crystal; symmetry; theory; result
Li2GeSeS2; Cmc21, orthorhombic; r²SCAN; "S NQCC (absolute value) 28.5 MHz; highest NQR transition frequency for S 14.3 MHz"
HfCu4Si2; P42/mnm; r²SCAN; "Cu NQCC (absolute value) 5.69 MHz; highest NQR transition frequency for Cu 2.86 MHz; silicon electric field gradient (Vzz) 1.64 ×10²¹ V/m²; EFG asymmetry (Si) 0.65"
V2Ni8As; C2/m, monoclinic; r²SCAN; "As NQCC (absolute value) 32.4 MHz; highest NQR transition frequency for As 16.2 MHz"
MoGaGe; Fdd2; r²SCAN; "Ga NQCC (absolute value) 30.2 MHz; highest NQR transition frequency for Ga 15.2 MHz; germanium electric field gradient (Vzz) -8.75 ×10²¹ V/m²; EFG asymmetry (Ge) 0.04; Ge NQCC (absolute value) 41.5 MHz; highest NQR transition frequency for Ge 6.91 MHz"
CsRbAgBi; P21/m, monoclinic; r2SCAN+rVV10; "Bi NQCC (absolute value) 250 MHz; highest NQR transition frequency for Bi 39.5 MHz"
SrCaLa2Te4; P2/m, monoclinic; r2SCAN+rVV10; "Ca NQCC (absolute value) 0.055 MHz; highest NQR transition frequency for Ca 0.012 MHz"
NiZrS2; Pnma, orthorhombic; r²SCAN; "Zr NQCC (absolute value) 6.17 MHz; highest NQR transition frequency for Zr 1.72 MHz"
MgRuF6; R-3, rhombohedral; r²SCAN; "Ru NQCC (absolute value) 279 MHz; highest NQR transition frequency for Ru 83.6 MHz; fluorine electric field gradient (Vzz) 14.9 ×10²¹ V/m²; EFG asymmetry (F) 0.22"
La3PdAg2In3; P-62m, hexagonal; r²SCAN; "In NQCC (absolute value) 117 MHz; highest NQR transition frequency for In 19.1 MHz"
K2CaI4; Pbam; r2SCAN+rVV10; "Ca NQCC (absolute value) 1.38 MHz; highest NQR transition frequency for Ca 0.286 MHz"
SrCaSe2; P63/mmc, hexagonal; r2SCAN+rVV10; "Ca NQCC (absolute value) 0.180 MHz; highest NQR transition frequency for Ca 0.038 MHz; selenium electric field gradient (Vzz) -1.35 ×10²¹ V/m²; EFG asymmetry (Se) 0.00"
RuBr3 (ruthenium(III) bromide); P63/mcm, hexagonal; r2SCAN+rVV10; "Br NQCC (absolute value) 283 MHz; highest NQR transition frequency for Br 143 MHz"
ZnInCrSe4; Imma, orthorhombic; r²SCAN; "In NQCC (absolute value) 52.1 MHz; highest NQR transition frequency for In 8.69 MHz; chromium electric field gradient (Vzz) -1.00 ×10²¹ V/m²; EFG asymmetry (Cr) 0.51; Cr NQCC (absolute value) 3.61 MHz; highest NQR transition frequency for Cr 1.88 MHz"
CaLaNiPd; Amm2, orthorhombic; r²SCAN; "La NQCC (absolute value) 10.2 MHz; highest NQR transition frequency for La 2.15 MHz; nickel electric field gradient (Vzz) 4.34 ×10²¹ V/m²; EFG asymmetry (Ni) 0.97; Ni NQCC (absolute value) 17.0 MHz; highest NQR transition frequency for Ni 9.74 MHz"
La2Rh4GeSb3; P-4m2, tetragonal; r²SCAN; "Ge NQCC (absolute value) 37.9 MHz; highest NQR transition frequency for Ge 6.32 MHz"
KCuHgS2; P2/c, monoclinic; r2SCAN+rVV10; "Cu NQCC (absolute value) 57.2 MHz; highest NQR transition frequency for Cu 28.6 MHz; sulfur electric field gradient (Vzz) 4.81 ×10²¹ V/m²; EFG asymmetry (S) 0.80; S NQCC (absolute value) 8.08 MHz; highest NQR transition frequency for S 4.45 MHz"
Na3Cr2MoO6; C2/m, monoclinic; r2SCAN+U; "Mo NQCC (absolute value) 1.41 MHz; highest NQR transition frequency for Mo 0.423 MHz"
TiH2Se2; C2/m; r2SCAN+rVV10; "H NQCC (absolute value) 0.223 MHz; highest NQR transition frequency for H 0.167 MHz; selenium electric field gradient (Vzz) -5.35 ×10²¹ V/m²; EFG asymmetry (Se) 0.01"
Sr2BiGaO5; Cmc21; r²SCAN; "Ga NQCC (absolute value) 12.1 MHz; highest NQR transition frequency for Ga 6.09 MHz"
ScHf2N2; Immm; r²SCAN; "Hf NQCC (absolute value) 1104 MHz; highest NQR transition frequency for Hf 231 MHz; nitrogen electric field gradient (Vzz) -0.86 ×10²¹ V/m²; EFG asymmetry (N) 0.13; N NQCC (absolute value) 0.424 MHz; highest NQR transition frequency for N 0.332 MHz"
NbVWMo3; P21/m; r²SCAN; "V NQCC (absolute value) 0.708 MHz; highest NQR transition frequency for V 0.150 MHz; tungsten electric field gradient (Vzz) 1.71 ×10²¹ V/m²; EFG asymmetry (W) 0.77"
CaZrIr; P4/nmm, tetragonal; r²SCAN; "Zr NQCC (absolute value) 24.9 MHz; highest NQR transition frequency for Zr 7.46 MHz"
CaInBr3; Cmcm; r2SCAN+rVV10; "In NQCC (absolute value) 29.3 MHz; highest NQR transition frequency for In 4.46 MHz"
CaMgCdCl6; P-31c; r2SCAN+rVV10; "Mg NQCC (absolute value) 0.062 MHz; highest NQR transition frequency for Mg 0.018 MHz; cadmium electric field gradient (Vzz) 1.13 ×10²¹ V/m²; EFG asymmetry (Cd) 0.00; chlorine electric field gradient (Vzz) -7.88 ×10²¹ V/m²; EFG asymmetry (Cl) 0.37"